Computed values

When Ba2Pt3AgGa4 (P-4m2) is calculated with r²SCAN, the unscreened Drude plasma energy is 3.99 eV, the lowest principal unscreened plasma frequency is 2.61 eV, the lowest plasmon energy is 11.62 eV, the plasmonic FOM (−Re ε/Im ε) at 633 nm is 0.47, the solar absorptance α$_s$ (opaque) is 36 % and the daylight transmittance of a 10 nm film is 30 %.
We ran r²SCAN+rVV10 on Ba$_4$Ir$_2$CuZn (No. 187) and found that its unscreened Drude plasma energy is 2.14 eV, its lowest principal unscreened plasma frequency is 2.03 eV, its solar absorptance α$_s$ (opaque) is 52 %, its daylight transmittance of a 10 nm film is 35 % and its spectral width of the hyperbolic regime is 0.00 eV.
When Nb2NiSi2 (Immm) is calculated with r²SCAN, the unscreened Drude plasma energy is 2.73 eV, the lowest principal unscreened plasma frequency is 2.42 eV, the lowest plasmon energy is 20.49 eV, the solar absorptance α$_s$ (opaque) is 45 %, the daylight transmittance of a 10 nm film is 24 % and the spectral width of the hyperbolic regime is 0.00 eV.
When ScNiZn3 (Pm-3m) is calculated with r²SCAN, the unscreened Drude plasma energy is 3.07 eV, the lowest plasmon energy is 13.39 eV, the plasmonic FOM (−Re ε/Im ε) at 633 nm is 0.78, the solar absorptance α$_s$ (opaque) is 36 %, the daylight transmittance of a 10 nm film is 36 % and the average interband contribution to Im(ε) in the 800–2500 nm range is 48.
When Ir$_5$In$_2$B$_4$ (No. 8) is calculated with r²SCAN, the unscreened Drude plasma energy is 2.63 eV, the lowest principal unscreened plasma frequency is 2.14 eV, the lowest plasmon energy is 22.66 eV, the solar absorptance α$_s$ (opaque) is 51 %, the daylight transmittance of a 10 nm film is 24 % and the spectral width of the hyperbolic regime is 0.00 eV.
We ran r²SCAN on Cu$_3$AsS$_4$ (No. 215) and found that its unscreened Drude plasma energy is 2.12 eV, its solar absorptance α$_s$ (opaque) is 69 %, its daylight transmittance of a 10 nm film is 52 % and its average interband contribution to Im(ε) in the 800–2500 nm range is 9.4.
When V$_6$PtGa (No. 200) is calculated with r²SCAN, the unscreened Drude plasma energy is 2.49 eV, the lowest plasmon energy is 17.89 eV, the plasmonic FOM (−Re ε/Im ε) at 633 nm is 0.19, the solar absorptance α$_s$ (opaque) is 35 %, the daylight transmittance of a 10 nm film is 14 % and the average interband contribution to Im(ε) in the 800–2500 nm range is 57.
When Ca$_5$Rh$_{12}$Ga$_7$ (No. 166) is calculated with r²SCAN, the unscreened Drude plasma energy is 3.18 eV, the lowest principal unscreened plasma frequency is 2.77 eV, the lowest plasmon energy is 11.56 eV, the plasmonic FOM (−Re ε/Im ε) at 633 nm is 0.52, the solar absorptance α$_s$ (opaque) is 35 % and the daylight transmittance of a 10 nm film is 27 %.